Calculated properties

Na3Ag(NO3)4 in R32; r²SCAN; E_hull 9 meV atom⁻¹; cohesive energy 3.78 eV per atom; crystallographic density Dx 2.79 g/cm³
C13H10ClNO2 in P1; r2SCAN+rVV10; E_hull 260 meV atom⁻¹; cohesive energy 5.17 eV per atom; crystallographic density Dx 1.59 g/cm³
Rb₂HgBe₂Br₆ in No. 2; r2SCAN+rVV10; E_hull 62 meV atom⁻¹; cohesive energy 3.07 eV per atom; crystallographic density Dx 4.08 g/cm³; formation energy with SOC -1.323 eV per atom
RbTlF₄ in No. 57; r²SCAN; E_hull 0.0 meV atom⁻¹; cohesive energy 3.46 eV per atom; crystallographic density Dx 5.58 g/cm³; formation energy with SOC -2.377 eV per atom [lab value: RbTlF4 (Pca21): density = 5.77 g/cm³ (measured density)]
Mn₂P₄O₁₃ in No. 15; r2SCAN+U+rVV10; E_hull 9 meV atom⁻¹; crystallographic density Dx 3.01 g/cm³
RbMgAcBr₆ in No. 163; r2SCAN+rVV10; E_hull 93 meV atom⁻¹; cohesive energy 3.71 eV per atom; crystallographic density Dx 3.99 g/cm³; formation energy with SOC -1.994 eV per atom
AgSbSBr₂ in No. 63; r2SCAN+rVV10; E_hull 28 meV atom⁻¹; cohesive energy 2.86 eV per atom; crystallographic density Dx 5.49 g/cm³; formation energy with SOC -0.449 eV per atom
Rb₃TmY₂Se₆ in No. 12; r2SCAN+rVV10 (remark: 4f levels left out); E_hull 1 meV atom⁻¹; crystallographic density Dx 5.00 g/cm³
SrAg5F8 in I-4m2; r²SCAN; E_hull 42 meV atom⁻¹; cohesive energy 3.48 eV per atom; crystallographic density Dx 6.20 g/cm³
Sr₂Al in No. 139; r²SCAN; E_hull 74 meV atom⁻¹; cohesive energy 2.49 eV per atom; crystallographic density Dx 2.87 g/cm³
KH₂SeI in No. 51; r2SCAN+rVV10; E_hull 42 meV atom⁻¹; cohesive energy 2.59 eV per atom; crystallographic density Dx 2.68 g/cm³; formation energy with SOC -0.636 eV per atom
CaPb₂Sn₃Se₆ in No. 12; r2SCAN+rVV10; E_hull 43 meV atom⁻¹; cohesive energy 3.73 eV per atom; crystallographic density Dx 6.44 g/cm³; formation energy with SOC -0.770 eV per atom
HoAgZrS₄ in No. 74; r²SCAN (remark: 4f levels left out); E_hull 0.0 meV atom⁻¹; crystallographic density Dx 4.97 g/cm³
Rb₄Hg₃F₁₀ in No. 139; r²SCAN; E_hull 6 meV atom⁻¹; cohesive energy 3.03 eV per atom; crystallographic density Dx 5.71 g/cm³; formation energy with SOC -2.244 eV per atom
Tl2CaPbBr6 in P21/c; r2SCAN+rVV10; E_hull 26 meV atom⁻¹; cohesive energy 3.27 eV per atom; crystallographic density Dx 5.62 g/cm³; formation energy with SOC -1.318 eV per atom
La₄SbP₂ in No. 63; r2SCAN+rVV10; E_hull 28 meV atom⁻¹; cohesive energy 5.32 eV per atom; crystallographic density Dx 5.64 g/cm³; formation energy with SOC -1.498 eV per atom